Crystal  Symmetry  Method  Site-projected moment m(Ir), neglecting 4f moments [Bohr magnetons]  Site-projected moment m(O), neglecting 4f moments [Bohr magnetons]
Ba2NdIrO6  Fm-3m  DFT-r2SCAN  0.87  0.12